{"compound": "Heusler MnCo₂Ge", "method": "SevenNet-0 (machine-learned potential)", "conventional cell volume (Z = 4) [Å³]": 188.5}
{"compound": "Cs₂TlAlCl₆", "space_group": "No. 225", "method": "PET-OMAD-S+D3(BJ) (machine-learned potential)", "cell volume [Å³]": 1156, "number of atoms in the cell": 40, "volume per atom [Å³]": 28.90}